Calculated properties

Formula & Space group & Functional & Result \\
\hline
monoclinic PdS$_{6}$Ta$_{2}$ & #12 & LDA & cell volume V (Z = 2) 323.5 Å³ \\
Mn4Cu2Ga2N & I4/mmm & r2SCAN & cell volume (18 atoms) 231.8 Å³ \\
triclinic As$_{3}$PSiSnZn$_{2}$ & #1 & SevenNet-l3i5 (machine-learned potential) & unit-cell volume 188.2 Å³; number of formula units Z 1; volume per atom 23.53 Å³ \\
PrTlTe4 & P4/nbm & r2SCANh & volume of the conventional unit cell (Z = 2) 423.2 Å³; volume per atom 35.27 Å³ \\
orthorhombic MoSi$_{8}$TaW$_{2}$ & #65 & MS0 & unit cell volume 326.8 Å³; number of atoms in the cell 24 \\
Mn8Ga2Al7Sn & P4/nmm & r2SCAN & cell volume V 539.3 Å³; number of formula units Z 2 \\
monoclinic Pd$_{3}$Ti$_{2}$ & #12 & HSEsol & conventional cell volume (10 atoms) 147.9 Å³ \\
Hf2GeTe2 & R-3m & r2SCAN+D4 & unit-cell volume (hexagonal axes) 389.7 Å³; number of atoms in the cell 15; volume per atom 25.98 Å³ \\
cubic CoLiSnZr & #216 & r2SCAN & cell volume V (Z = 4) 245.6 Å³ \\
antifluorite Li2Se & Fm-3m & PBE+D3(BJ) & unit cell volume 201.9 Å³; number of formula units Z 4; volume per atom 16.82 Å³ \\
trigonal As$_{2}$KO$_{8}$Sb & #147 & r2SCAN & cell volume V 185.3 Å³; number of formula units Z 1; volume per atom 15.44 Å³ \\
Ca2SnS4 & Pnma & r2SCAN & cell volume V 750.4 Å³; number of formula units Z 4 \\
Al3InO4Cl4 & Fmm2 & HSE06+D3(BJ) & volume of the conventional unit cell (48 atoms) 750.4 Å³ \\
orthorhombic SbTiV & #59 & r2SCAN & unit cell volume (6 atoms) 107.5 Å³ \\
monoclinic CoHfNi$_{3}$Si$_{4}$Zr & #3 & PBEsol & volume of the conventional unit cell (Z = 1) 132.6 Å³ \\
rhombohedral ordered In$_{1.5}$Al$_{0.5}$O$_{3}$ & #146 & PBEsol & volume of the unit cell (hexagonal axes) 347.0 Å³; number of atoms in the cell 30 \\
K2SnSeTe & P21/m & PET-MAD-S 1.6 (machine-learned potential) & unit cell volume 393.2 Å³; number of formula units Z 2; volume per atom 39.32 Å³ \\
monoclinic CdMgS$_{2}$ & #8 & r2SCAN & cell volume V 383.1 Å³; number of formula units Z 4 \\
orthorhombic O$_{4}$Sr$_{3}$Zn & #38 & rigid-ion Morse (force field) & conventional cell volume 322.7 Å³; number of formula units Z 2 \\
rhombohedral AuO$_{3}$Y & #167 & MACE-MPA-0 (machine-learned potential) & unit cell volume (hexagonal axes, Z = 6) 398.5 Å³ \\
orthorhombic BaCaLu$_{2}$O$_{5}$ & #63 & HSE06 & unit cell volume (Z = 4) 537.1 Å³ \\
tetragonal Fe$_{2}$Pt & #139 & r2SCAN & unit-cell volume (6 atoms) 80.52 Å³; volume per atom 13.42 Å³ \\
rhombohedral Al$_{3}$O$_{6}$Sc & #146 & rigid-ion Morse (force field) & conventional cell volume (hexagonal axes) 276.5 Å³; number of formula units Z 3 \\
K2CuZnTe4 & I-4m2 & r2SCAN & conventional cell volume (Z = 2) 487.4 Å³ \\